Computed values

Q: What does r2SCAN give for Rh3IrAl4 [Pmmm, no. 47]?
A: The optical reflectivity R at 450 nm is 41 %, the optical reflectivity R at 550 nm is 43 %, the optical reflectivity R at 633 nm is 46 % and the optical reflectivity R at 650 nm is 47 %.

Q: What does r2SCAN give for a cubic Laves phase HfFe2(100) slab (terminated by 2 Fe over Hf)?
A: The workfunction is 3.92 eV.

Q: What does r2SCAN give for FeCo3Pd [P21/m, no. 11]?
A: The cell volume per atom is 12.0 Å3/atom.

Q: What does r2SCAN give for molybdenum tetraphosphide [C2/c, no. 15]?
A: The EFG V_zz (Mo) is 9.48 ×10²¹ V/m², the η_Q(Mo) is 0.14, the Mo quadrupolar coupling constant C_Q (absolute value) is 5.04 MHz and the highest nuclear quadrupole resonance frequency of molybdenum is 1.51 MHz.

Task: estimate the r2SCAN result for Ti2SnO6 [P-31m].
Answer: effective mass of electrons 0.85 m_e

Task: estimate the r2SCAN result for Y6PtO12 [R-3].
Answer: square root of the per-axis mean-square displacement (MSD) of Y at 298 K 0.068 Å, square root of the per-axis mean-square displacement (MSD) of Pt at 298 K 0.054 Å and square root of the per-axis mean-square displacement (MSD) of O at 298 K 0.081 Å

Task: estimate the r2SCAN result for FeNi3Zn2 [P4/mmm, no. 123] (remark: metallic, and in good metals electrons carry most of the heat).
Answer: Pugh's ductility index (B/G) 2.81, longitudinal sound velocity 5.37 km/s, speed of sound (transverse waves) 2.64 km/s, average acoustic velocity 2.96 km/s, characteristic Debye temperature Θ 391 K and minimum phonon thermal conductivity 1.2 W/(m·K)

Task: estimate the r2SCAN result for Er3Au3Sb4 [I-43d, no. 220].
Answer: average volume of erbium atoms by Bader partitioning 16.5 Å^3, average volume of gold atoms by Bader partitioning 24.8 Å^3 and average volume of antimony atoms by Bader partitioning 28.4 Å^3